DFT results

Mn$_{5}$Ge$_{2}$ [C2/c] by HSE06 => density of electronic states g(E) within roughly 0.4 eV on either side of the Fermi level 0.390 states/eV per atom, spin polarization ratio near the Fermi energy -32.72 %, maximum site-projected spin moment 4.075 μ_B [measured: Mn5Ge2 (κ): ordered moment = 2.18 μB (for Mn, first Mn sublattice)]
Hf2PdS6 [P-1] by HSE06+D3 => volumetric mass density 5.756 g/cm³, average nearest-neighbor distance ⟨d$_{NN}$⟩ 2.317 Å, cell length a 3.405 Å, unit cell dimension b 6.059 Å, lattice parameter c 9.855 Å, average Hf-site bond length (7 nearest neighbors) 2.595 Å
Y4RuAu [C2/c] by r2SCAN => n(Y 4d) per atom summed over filled states 2.0, band center ε_4d − E$_{F}$ of occupied Y states -1.69 eV, n(Ru 4d) per atom summed over filled states 7.5, band center ε_4d − E$_{F}$ of occupied Ru states -2.26 eV, n(Au 5d) per atom summed over filled states 9.5, band center ε_5d − E$_{F}$ of occupied Au states -5.05 eV
Po$_{2}$TeSe$_{6}$ [C2/m] by r²SCAN+D4 => elastic shear modulus 14 GPa, E 35 GPa
a-SiZrO$_{x}$N$_{y}$ (Si:Zr = 84:16, O:N = 43:57) by r²SCAN+rVV10 (remark: a learned potential made the glass) => gravimetric density 3.237 g/cm³, E 153.368 GPa, ⟨CN_cation⟩ 4.228, mean bond length ⟨d⟩ 1.793 Å, formation energy E$_{f}$ -1.881 eV per atom
Na2S2O8 [P-1], at 300 K by r2SCAN => C$_{V}$ per unit volume 2.18 MJ/(m³ K)
La2TiAu3Al4 [P-4m2] by r2SCAN => density of electronic states at ε$_{F}$ 0.69 per eV per atom
Lu$_{6}$In$_{2}$O [Fm$\bar{3}$m], biaxially strained by +2% in the (001) plane by PET-MAD-S 1.6 (machine-learned potential) => energy relative to the unstrained structure 2.883 meV per atom, mean in-plane normal stress in the tension-positive convention 1.087 GPa
Cs$_{4}$Sn$_{2}$Te$_{7}$ [C2/c] by r²SCAN+rVV10 => atomic volume 45.6 Å³ per atom
a-O$_{0.6667}$Hf$_{0.1667}$Si$_{0.1667}$, Ru interstitial (Ru$_\text{i}$) by HSE06 (remark: this method missed its lab check; a learned potential made the glass; often inside a band) => spread (1σ) across sites of the vertical defect level above E$_{v}$ for charge +2 to +3 0.68 eV
Ni$_{3}$Al [I4/mmm] by HSE06 => incompressibility 193 GPa [measured: Ni3Al (L1_2, Pm-3m): bulk modulus = 173.9 GPa]
La$_{3}$Cu$_{2}$Cd$_{4}$ [C2/m] by r2SCAN => E$_{f}$ -0.28 eV per atom